{"formula": "Cu5Au6Si", "sg": "Immm", "xc": "r²SCAN", "calculated band-gap energy [eV]": 0.00}
{"formula": "La2ZnCoO6", "sg": "R-3, #148", "xc": "r2SCAN+U", "hole effective mass m_h* in the (001) plane [m₀]": 1.9, "m_h* along c [m₀]": 1.2}
{"formula": "InSiTe3", "sg": "C2/m, #12", "case": "indium vacancy", "xc": "r2SCAN+rVV10 with HSE06 band edges", "remark": "further charges may be stable", "unpaired electron number in the q = +2 state": 1, "unpaired electron number in the q = +1 state": 0.00, "unpaired electron number in the q = -2 state": 1, "unpaired electron number in the q = -3 state": 0.00}
{"formula": "γ-K2CO3", "xc": "r²SCAN", "average Bader volume per K atom [Å^3]": 19.1, "average Bader volume per C atom [Å^3]": 3.6, "average Bader volume per O atom [Å^3]": 16.9}
{"formula": "La3CuAu2In3", "sg": "P-62m, #189", "xc": "r²SCAN", "interband ε_2 at 3 eV": 11, "interband ε_2 at 5 eV": 6.9}
{"formula": "amorphous Hf91La9 oxide", "xc": "r2SCAN+rVV10", "remark": "a learned potential made the glass; this method failed its lab check; its conductivities tend to be low", "κ_AF at 600 K [W/(m K)]": 0.980}
{"formula": "SrPtGe3", "sg": "I4mm, #107", "xc": "HSE06+SOC", "intrinsic thermopower at 300 K with a scattering rate proportional to the density of states [uV/K]": -2, "intrinsic thermopower at 600 K with a scattering rate proportional to the density of states [uV/K]": -3, "intrinsic thermopower at 900 K with a scattering rate proportional to the density of states [uV/K]": -5}
{"formula": "amorphous SiN (atomic ratio Si:N = 42.9:57.1)", "case": "vanadium substituting for silicon", "xc": "HSE", "remark": "this method failed its lab check in oxides; a learned potential made the glass; the carrier often lies away from the defect", "site-to-site standard deviation of the ε(-1/-2) transition level relative to the valence band maximum [eV]": 0.25}